Simulation summary

compound & space group & case & method & remark & result \\
\hline
cinnabar (mercury(II) sulfide) & - & electrons & r2SCAN + SOC & - & Seebeck coefficient α for a doping density of 1e+18/cm³ at 600 K -514 uV/K; Seebeck coefficient α for a doping density of 1e+19/cm³ at 600 K -317 uV/K; Seebeck coefficient α for a doping density of 1e+20/cm³ at 600 K -140 uV/K; Seebeck coefficient α for a doping density of 1e+21/cm³ at 600 K -64 uV/K \\
monoclinic Rb$_2$U$_2$O$_7$ (rubidium diuranate) & P2$_1$/c & holes & r2SCAN + SOC & - & Seebeck coefficient α for a doping density of 1e+18/cm³ at 600 K 721 uV/K; Seebeck coefficient α for a doping density of 1e+19/cm³ at 600 K 523 uV/K; Seebeck coefficient α for a doping density of 1e+20/cm³ at 600 K 326 uV/K; Seebeck coefficient α for a doping density of 1e+21/cm³ at 600 K 138 uV/K \\
trigonal GaSiS$_3$ & P$\bar{3}$1m & holes & r2SCAN + SOC & - & Seebeck coefficient α for a doping density of 1e+18/cm³ at 600 K 733 uV/K; Seebeck coefficient α for a doping density of 1e+19/cm³ at 600 K 535 uV/K; Seebeck coefficient α for a doping density of 1e+20/cm³ at 600 K 336 uV/K; Seebeck coefficient α for a doping density of 1e+21/cm³ at 600 K 137 uV/K \\
trigonal Sn$_2$As$_2$Te$_5$ & P$\bar{3}$m1 & holes & r2SCAN + SOC & The undoped crystal's own electrons and holes change the coefficient by 10 μV/K or more up to 10¹⁹ per cm³ at 300 K, up to 10²⁰ at 600 K and up to 10²⁰ at 900 K, and the second set's often at heavier doping and lower temperature too. Those values hang on the gap, and on giving electrons and holes the same relaxation time. r2SCAN usually makes a gap too narrow & Seebeck coefficient α for a doping density of 1e+18/cm³ at 600 K 90 uV/K; Seebeck coefficient α for a doping density of 1e+19/cm³ at 600 K 115 uV/K; Seebeck coefficient α for a doping density of 1e+20/cm³ at 600 K 159 uV/K \\
Ta2O5 & C2 & holes & HSE06 + SOC & - & Seebeck coefficient α for a doping density of 1e+18/cm³ at 600 K 703 uV/K; Seebeck coefficient α for a doping density of 1e+19/cm³ at 600 K 506 uV/K; Seebeck coefficient α for a doping density of 1e+20/cm³ at 600 K 314 uV/K; Seebeck coefficient α for a doping density of 1e+21/cm³ at 600 K 156 uV/K \\
monoclinic Cd$_2$HgTe$_3$ & Cc & electrons & r2SCAN + SOC & The undoped crystal's own electrons and holes change the coefficient by 10 μV/K or more up to 10¹⁸ per cm³ at 900 K, and the second set's often at heavier doping and lower temperature too. Those values hang on the gap, and on giving electrons and holes the same relaxation time. r2SCAN usually makes a gap too narrow. HSE06 gives these bands a gap of 0.72 eV & Seebeck coefficient α for a doping density of 1e+18/cm³ at 600 K -216 uV/K; Seebeck coefficient α for a doping density of 1e+19/cm³ at 600 K -88 uV/K \\
triclinic Ga$_2$ZnSeS$_3$ & P1 & electrons & r2SCAN + SOC & - & Seebeck coefficient α for a doping density of 1e+18/cm³ at 600 K -398 uV/K; Seebeck coefficient α for a doping density of 1e+19/cm³ at 600 K -209 uV/K; Seebeck coefficient α for a doping density of 1e+20/cm³ at 600 K -79 uV/K \\
trigonal WSeS (tungsten sulfide selenide) & P$\bar{3}$m1 & electrons & HSE06 + SOC & - & Seebeck coefficient α for a doping density of 1e+18/cm³ at 600 K -556 uV/K; Seebeck coefficient α for a doping density of 1e+19/cm³ at 600 K -358 uV/K; Seebeck coefficient α for a doping density of 1e+20/cm³ at 600 K -164 uV/K; Seebeck coefficient α for a doping density of 1e+21/cm³ at 600 K -57 uV/K \\